Simulation summary

Sn2InSbTe5 (No. 4) by r2SCAN+rVV10 -> volume of the unit cell (18 atoms) 598.2 Å³
MgZn2Se3 (No. 44) by SevenNet-l3i5 (machine-learned potential) -> cell volume 297.2 Å³, number of atoms in the cell 12
C16H11N4O3Re (No. 2) by r2SCAN+rVV10 -> unit-cell volume (Z = 2) 731.5 Å³
ZrI4 (zirconium tetraiodide) (No. 13) by PET-MAD-S 1.6+D3(BJ) (machine-learned potential) -> volume of the unit cell (Z = 2) 401.6 Å³, volume per atom 40.16 Å³
BPH4 (Amm2) by r2SCAN+rVV10 -> volume of the unit cell 119.9 Å³, number of atoms in the cell 12, volume per atom 9.990 Å³
ScNiGa2 (Cmcm) by DFT (PBE) -> cell volume 251.7 Å³, number of atoms in the cell 16
FeTa2O6 (iron(II) tantalate) (No. 136) by r2SCAN meta-GGA -> unit cell volume (Z = 2) 208.4 Å³, volume per atom 11.58 Å³
CuAl5Se8 (C2) by r2SCAN meta-GGA -> cell volume (28 atoms) 668.9 Å³, volume per atom 23.89 Å³
CrZrWN3 (No. 156) by r2SCAN+rVV10 -> conventional cell volume (6 atoms) 60.71 Å³, volume per atom 10.12 Å³
Mg3Fe9Ti4O24 (No. 1) by r2SCAN+U -> unit-cell volume 410.0 Å³, number of atoms in the cell 40, volume per atom 10.25 Å³
MgPb2SSe2 (No. 156) by PET-OMat-S (machine-learned potential) -> unit-cell volume (Z = 1) 155.0 Å³, volume per atom 25.84 Å³
BeB2C2 (Pbcn) by r2SCAN meta-GGA -> cell volume V 167.6 Å³, number of atoms in the cell 20
NbAsP (No. 2) by PET-MAD-S 1.6 (machine-learned potential) -> volume of the conventional unit cell (6 atoms) 103.6 Å³
CoCu2Al (R3m) by PET-OMat-S (machine-learned potential) -> unit-cell volume (hexagonal axes, 12 atoms) 147.0 Å³
MnFeCoNi (No. 25) by PET-OMat-S (machine-learned potential) -> cell volume (4 atoms) 42.84 Å³
ordered In0.5Ga0.5Se (No. 123) by PET-MAD-S 1.6 (machine-learned potential) -> cell volume V (4 atoms) 92.17 Å³
Li3FeAl2O6 (No. 96) by r2SCAN+U -> conventional cell volume (48 atoms) 517.9 Å³
Sr2Sc2InGa (Imma) by DFT-LDA -> conventional cell volume (24 atoms) 676.3 Å³
AuBi3 (P4/mmm) by DFT (PBE) -> volume of the unit cell 128.6 Å³, number of atoms in the cell 4
CaIn4Bi2 (No. 12) by r2SCAN meta-GGA -> conventional cell volume (Z = 2) 400.5 Å³
LiUTiSe4 (No. 74) by r2SCAN meta-GGA -> cell volume V (Z = 4) 705.9 Å³
Sc2Pd9Sn (No. 123) by r2SCAN meta-GGA -> unit-cell volume 189.6 Å³, number of formula units Z 1
CsPd6Ir3Te18 (P-31m) by r2SCAN+rVV10 -> volume of the unit cell (56 atoms) 1459 Å³
Ru2Te3 (No. 148) by DFT (PBEsol) -> unit cell volume (hexagonal axes) 656.6 Å³, number of atoms in the cell 30